With RPBE+D3, we obtain for a nanosheet of 4H-tin diselenide (number of layers: 1) an energy of cleavage of 0.27 J/m².
With PBEsol, we obtain for trigonal MgCoO2 (P3m1, No. 156) (remark: not the ground state; doubtful) a lattice constant a of 3.222 Å and a c-axis lattice parameter of 10.23 Å.
As measured, LiI (Fm-3m) has a band gap of 6.1 eV (rock salt, mostly low-temperature values). With GW (G0W0@PBE), we obtain for cubic lithium iodide (Fm-3m, No. 225) a theoretical lowest direct band-gap energy E_dir of 6.263 eV.
With r2SCAN+rVV10, we obtain for Mg2PbAs2 (P-3m1) a cell volume per atom of 24.3 Å^3/atom.